Task: estimate the r2SCAN+rVV10 result for Sr₃Te₂Se (space group P3̄m1, trigonal).
Answer: shear modulus 25.4 GPa, Young's modulus 62.7 GPa, Poisson ratio 0.24, density 4.76 g/cm³, hydrostatic bulk modulus 39.5 GPa and universal anisotropy index 0.85

Q: What does r²SCAN give for K₂AgCl₂F₂ (space group Cmce, orthorhombic)?
A: The mean Bader charge (K) is 0.88 e, the mean Bader charge (Ag) is 1.06 e, the mean Bader charge (Cl) is -0.67 e and the mean Bader charge (F) is -0.74 e.

Task: estimate the PBEsol result for BaCdPCl (space group R3m, rhombohedral).
Answer: static permittivity 12.1

Task: estimate the r²SCAN result for Hf₂₁TlSn₃GeC₁₄Sb₁₀ (space group R3, rhombohedral).
Answer: volume 20.9 Å³ per atom

Task: estimate the r2SCAN+rVV10 result for Cu₄Al₂₀TeS₃₁ (space group R3m, rhombohedral).
Answer: density 3.20 g/cm³, energy above competing phases 14 meV/atom and cohesive energy 4.54 eV/atom

Task: estimate the HSE06 + spin-orbit coupling result for holes in AgGa₅Se₄S₄ (space group P4̄2m, tetragonal).
Answer: highest power factor over relaxation time (300 K) 18 ×10¹⁰ W/(m K² s), highest power factor over relaxation time (600 K) 35 ×10¹⁰ W/(m K² s) and highest power factor over relaxation time (900 K) 52 ×10¹⁰ W/(m K² s)

Task: estimate the r2SCAN+rVV10 result for C₁₀H₁₂F₂O₂S (space group P2₁, monoclinic).
Answer: elastic constant (C11) 16.2 GPa, elastic constant (C12) 12.0 GPa, elastic constant (C13) 11.2 GPa, elastic constant (C22) 14.6 GPa, elastic constant (C23) 10.4 GPa and elastic constant (C33) 23.9 GPa

Task: estimate the HSE06 result for Al₂CrCl₈ (space group Pca2₁, orthorhombic).
Answer: calculated least direct gap 3.49 eV